compound  symmetry  theory  ħω_p [eV]  rms band velocity at the Fermi level [×10⁵ m/s]  ρ<sub>0</sub> × λ [×10⁻¹⁶ Ω m²]  plasma frequency along the direction where it is lowest [eV]  largest intraband plasma frequency [eV]  resistivity × MFP along the best axis [×10⁻¹⁶ Ω m²]
Bi<sub>5</sub>Ge<sub>2</sub>Sr<sub>4</sub>  P2/m  r²SCAN+rVV10  4.21  7.19  21.0  3.56  4.86  18.0
Ti<sub>2</sub>Zn  Cmcm  r2SCAN meta-GGA  2.84  2.58  16.9  1.40  3.76  9.91
Ga<sub>3</sub>Sr<sub>3</sub>Zn<sub>8</sub>  C2/m  r2SCAN meta-GGA  3.93  5.74  20.1  3.36  4.38  16.5
Ge<sub>4</sub>Ni<sub>4</sub>Zr<sub>3</sub>  Immm  r2SCAN meta-GGA  1.87  2.60  48.7  1.00  2.36  34.4
C<sub>2</sub>OTi<sub>4</sub>  C2/m  r2SCAN meta-GGA  3.03  3.03  18.1  2.35  3.46  13.5
Ga<sub>2</sub>La<sub>2</sub>PdPt<sub>3</sub>  P3m1  r2SCAN meta-GGA  4.62  6.22  15.4  3.70  5.02  13.3
ScAg4Sn  P6/mmm  r2SCAN meta-GGA  4.45  6.73  18.5  3.84  4.73  16.7
Al<sub>2</sub>CuZn<sub>6</sub>  C2/m  r2SCAN meta-GGA  6.49  10.0  12.7  6.30  6.86  12.1
GaIr<sub>2</sub>  C2/m  r2SCAN meta-GGA  4.89  4.80  10.9  3.79  5.76  8.50
Pd<sub>5</sub>Zr  Cmmm  r2SCAN meta-GGA  4.06  5.90  18.4  3.62  4.32  16.4
YScAu6  Pmm2  r2SCAN meta-GGA  4.57  6.49  16.3  4.12  4.87  14.6
CuF<sub>12</sub>Li<sub>6</sub>  R-3  r2SCAN meta-GGA  0.47  0.34  82.0  0.41  0.57  57.2
CaPdZn2  Pnma  r2SCAN meta-GGA  3.92  4.92  17.1  3.34  4.57  13.2
C<sub>3</sub>Ga<sub>3</sub>Mo<sub>4</sub>Y<sub>2</sub>  C2/c  r2SCAN meta-GGA  2.15  2.59  29.3  1.94  2.37  24.3
HfZrC  P3m1  r2SCAN meta-GGA  3.64  4.08  15.8  2.49  4.10  12.8
La<sub>2</sub>Ni<sub>4</sub>Sb<sub>3</sub>Sn  P-4m2  r2SCAN meta-GGA  3.97  4.78  15.7  3.19  4.30  13.4